Computed values

crystal, space group, method, remark, result
La3Ir5Al6, Pmmn, DFT-r2SCAN, -, average Bader volume per La atom 20.2 Å^3; average Bader volume per Ir atom 31.1 Å^3; average Bader volume per Al atom 7.9 Å^3
FeNiAu₂ intermetallic, "P4mm, no. 99", DFT-r2SCAN, doubtful: it relaxed to a cell whose proportions differ from the given one's by over 8%, average volume per atom 14.6 Å³/atom
C₁₂H₈CoN₄, "C2/c, no. 15", r2SCAN+rVV10, -, net magnetization 0.00 μB per atom
cubic ScNiBi (110) with a cubic BN (110) overlayer, -, r2SCAN+rVV10, -, ideal work of separation 1.36 J/m2; shortest nearest-neighbour distance across the interface 2.01 Å; interface dipole 1.18 eV
ScMg₂ intermetallic, "C2/m, no. 12", DFT-r2SCAN, -, ΔEf -0.02 eV per atom
Pt₃TeS₂Se₃, "P3m1, no. 156", rVV10, -, lowest zone-center optical phonon frequency (negative if imaginary) 26.05 1/cm
La2MnGaO6, P21/c, r2SCAN+U, -, root mean square displacement (RMSD) of La along the crystallographic a axis at 298 K 0.069 Å; root-mean-square displacement of lanthanum atoms along b at 298 K 0.073 Å; square root of the c-axis mean-square displacement (MSD) of La at 298 K 0.071 Å; root mean square displacement (RMSD) of Mn along the crystallographic a axis at 298 K 0.057 Å; root-mean-square displacement of manganese atoms along b at 298 K 0.055 Å; square root of the c-axis mean-square displacement (MSD) of Mn at 298 K 0.062 Å
HfMoB2, Amm2, DFT-r2SCAN, -, calculated energy band gap 0.00 eV